r²SCAN with spin–orbit coupling gives hole-type charge carriers in Zn$_{3}$YN$_{3}$ [P6$_{3}$/mmc] (remark: The undoped crystal's own electrons and holes change the coefficient by 10 μV/K or more up to 10¹⁸ per cm³ at 900 K, and the second set's often at heavier doping and lower temperature too. Those values hang on the gap, and on giving electrons and holes the same relaxation time. r2SCAN usually makes a gap too narrow. HSE06 gives these bands a gap of 1.84 eV) a highest power factor normalised by the relaxation time at 300 K of 11 ×10¹⁰ W/(m K² s), a highest power factor normalised by the relaxation time at 600 K of 24 ×10¹⁰ W/(m K² s) and a highest power factor normalised by the relaxation time at 900 K of 34 ×10¹⁰ W/(m K² s).
r²SCAN with spin–orbit coupling predicts that conduction electrons in BiSb$_{3}$Te$_{6}$ [R$\bar{3}$m] (remark: The undoped crystal's own electrons and holes change the coefficient by 10 μV/K or more up to 10¹⁹ per cm³ at 300 K, up to 10¹⁹ at 600 K and up to 10²⁰ at 900 K, and the second set's often at heavier doping and lower temperature too. Those values, of which some even have their sign reversed, hang on the gap, and on giving electrons and holes the same relaxation time. r2SCAN usually makes a gap too narrow. HSE06 gives these bands a gap of 0.14 eV) has a maximum S²σ/τ at 300 K for abs(S) ≥ 100 μV/K of 6.3 ×10¹⁰ W/(m K² s), a maximum S²σ/τ at 600 K for abs(S) ≥ 100 μV/K of 10 ×10¹⁰ W/(m K² s) and a maximum S²σ/τ at 900 K for abs(S) ≥ 100 μV/K of 16 ×10¹⁰ W/(m K² s).
HSE06 with spin–orbit coupling predicts that conduction electrons in Zr$_{7}$Ba$_{2}$O$_{16}$ [R$\bar{3}$] has a highest power factor normalised by the relaxation time at 300 K of 10 ×10¹⁰ W/(m K² s), a highest power factor normalised by the relaxation time at 600 K of 13 ×10¹⁰ W/(m K² s) and a highest power factor normalised by the relaxation time at 900 K of 15 ×10¹⁰ W/(m K² s).
r²SCAN with spin–orbit coupling predicts that conduction electrons in Ag$_{4}$SrSb$_{2}$ [R$\bar{3}$m] (remark: The undoped crystal's own electrons and holes change the coefficient by 10 μV/K or more up to 10²¹ per cm³ at 300 K, up to 10²¹ at 600 K and up to 10²¹ at 900 K, and the second set's often at heavier doping and lower temperature too. Those values hang on the overlap, and on giving electrons and holes the same relaxation time. r2SCAN can close a real gap. HSE06 gives these bands no gap) has a highest power factor normalised by the relaxation time at 300 K of 2.9 ×10¹⁰ W/(m K² s), a highest power factor normalised by the relaxation time at 600 K of 8.8 ×10¹⁰ W/(m K² s) and a highest power factor normalised by the relaxation time at 900 K of 16 ×10¹⁰ W/(m K² s).
r²SCAN with spin–orbit coupling predicts that electrons in Ba7In2Se6F8 [C2/m] has a highest power factor normalised by the relaxation time at 300 K of 5.2 ×10¹⁰ W/(m K² s), a highest power factor normalised by the relaxation time at 600 K of 11 ×10¹⁰ W/(m K² s) and a highest power factor normalised by the relaxation time at 900 K of 16 ×10¹⁰ W/(m K² s).
r²SCAN with spin–orbit coupling predicts that hole-type charge carriers in SnAg$_{2}$TeS$_{2}$ [Cmc2$_{1}$] (remark: The undoped crystal's own electrons and holes change the coefficient by 10 μV/K or more up to 10¹⁸ per cm³ at 600 K and up to 10¹⁹ at 900 K, and the second set's often at heavier doping and lower temperature too. Those values, of which some even have their sign reversed, hang on the gap, and on giving electrons and holes the same relaxation time. r2SCAN usually makes a gap too narrow. HSE06 gives these bands a gap of 1.06 eV) has a highest power factor normalised by the relaxation time at 300 K of 11 ×10¹⁰ W/(m K² s), a highest power factor normalised by the relaxation time at 600 K of 28 ×10¹⁰ W/(m K² s) and a highest power factor normalised by the relaxation time at 900 K of 42 ×10¹⁰ W/(m K² s).
r²SCAN with spin–orbit coupling gives electrons in Hf3GeO8 [I-42m] a highest power factor normalised by the relaxation time at 300 K of 24 ×10¹⁰ W/(m K² s), a highest power factor normalised by the relaxation time at 600 K of 46 ×10¹⁰ W/(m K² s) and a highest power factor normalised by the relaxation time at 900 K of 51 ×10¹⁰ W/(m K² s).
r²SCAN with spin–orbit coupling predicts that hole-type charge carriers in Nd$_{2}$O$_{2}$Se [P$\bar{3}$m1] has a highest power factor normalised by the relaxation time at 300 K of 5.1 ×10¹⁰ W/(m K² s), a highest power factor normalised by the relaxation time at 600 K of 14 ×10¹⁰ W/(m K² s) and a highest power factor normalised by the relaxation time at 900 K of 26 ×10¹⁰ W/(m K² s).
HSE06 with spin–orbit coupling predicts that hole-type charge carriers in Ag$_{3}$GaP$_{2}$O$_{8}$ [C2/m] has a highest power factor normalised by the relaxation time at 300 K of 16 ×10¹⁰ W/(m K² s), a highest power factor normalised by the relaxation time at 600 K of 17 ×10¹⁰ W/(m K² s) and a highest power factor normalised by the relaxation time at 900 K of 14 ×10¹⁰ W/(m K² s).
r²SCAN with spin–orbit coupling predicts that hole-type charge carriers in MgSrGe$_{2}$O$_{6}$ [C2/c] (remark: The holes are so heavy that they may hop rather than move in bands, which the calculation assumes) has a highest power factor normalised by the relaxation time at 300 K of 14 ×10¹⁰ W/(m K² s), a highest power factor normalised by the relaxation time at 600 K of 17 ×10¹⁰ W/(m K² s) and a highest power factor normalised by the relaxation time at 900 K of 17 ×10¹⁰ W/(m K² s).
r²SCAN with spin–orbit coupling predicts that hole-type charge carriers in YAs$_{3}$O$_{9}$ [Cc] (remark: The holes are so heavy that they may hop rather than move in bands, which the calculation assumes) has a highest power factor normalised by the relaxation time at 300 K of 6.2 ×10¹⁰ W/(m K² s), a highest power factor normalised by the relaxation time at 600 K of 5.7 ×10¹⁰ W/(m K² s) and a highest power factor normalised by the relaxation time at 900 K of 5.2 ×10¹⁰ W/(m K² s).
r²SCAN with spin–orbit coupling predicts that conduction electrons in SnSr$_{2}$SeS$_{3}$ [Ama2] has a highest power factor normalised by the relaxation time at 300 K of 3.5 ×10¹⁰ W/(m K² s), a highest power factor normalised by the relaxation time at 600 K of 6.8 ×10¹⁰ W/(m K² s) and a highest power factor normalised by the relaxation time at 900 K of 8.0 ×10¹⁰ W/(m K² s).
HSE06 with spin–orbit coupling gives holes in Ag3VSe3S [R3m] a maximum S²σ/τ at 300 K for abs(S) ≥ 100 μV/K of 15 ×10¹⁰ W/(m K² s).
r²SCAN with spin–orbit coupling predicts that conduction electrons in ZnN$_{6}$ [P2$_{1}$/c] (remark: The electrons are so heavy that they may hop rather than move in bands, which the calculation assumes) has a highest power factor normalised by the relaxation time at 300 K of 8.1 ×10¹⁰ W/(m K² s), a highest power factor normalised by the relaxation time at 600 K of 11 ×10¹⁰ W/(m K² s) and a highest power factor normalised by the relaxation time at 900 K of 14 ×10¹⁰ W/(m K² s).
r²SCAN with spin–orbit coupling predicts that holes in CdGeN2 [Pna21] has a highest power factor normalised by the relaxation time at 300 K of 36 ×10¹⁰ W/(m K² s), a highest power factor normalised by the relaxation time at 600 K of 54 ×10¹⁰ W/(m K² s) and a highest power factor normalised by the relaxation time at 900 K of 56 ×10¹⁰ W/(m K² s).
r²SCAN with spin–orbit coupling predicts that hole-type charge carriers in Bi$_{2}$O$_{2}$Se [I4/mmm] (remark: The undoped crystal's own electrons and holes change the coefficient by 10 μV/K or more up to 10¹⁸ per cm³ at 600 K and up to 10¹⁹ at 900 K, and the second set's often at heavier doping and lower temperature too. Those values, of which some even have their sign reversed, hang on the gap, and on giving electrons and holes the same relaxation time. r2SCAN usually makes a gap too narrow. HSE06 gives these bands a gap of 0.82 eV) has a maximum S²σ/τ at 300 K for abs(S) ≥ 100 μV/K of 25 ×10¹⁰ W/(m K² s).